Within HSE06+D3, Hg2Ge2AsP3 (Cmm2) is found to have a unit cell volume of 355.7 Å³, a number of formula units Z of 2 and a volume per atom of 22.23 Å³.